First-principles data

PBE0 predicts that a neutral O vacancy in zircon-type YVO4 (O-rich) has a formation energy of 5.15 eV.
PBEsol predicts that a neutral Pt antisite on the Au site in Pt5Au4 [I4/mmm] (in the platinum-rich limit, using a cell of 27 atoms) has a formation energy of 0.19 eV.
SevenNet-0 (machine-learned potential) predicts that a neutral Sr vacancy (next to 4 Ga and 12 Zn) in Sr3Zn8Ga3 [P-1] (28-atom simulation cell, with respect to the elemental phases) has a formation energy of 1.99 eV.
PBEsol predicts that a neutral Ga vacancy in Cu4GaGe [C2/m] (24-atom simulation cell, with respect to the elemental phases) has a formation energy of 1.58 eV.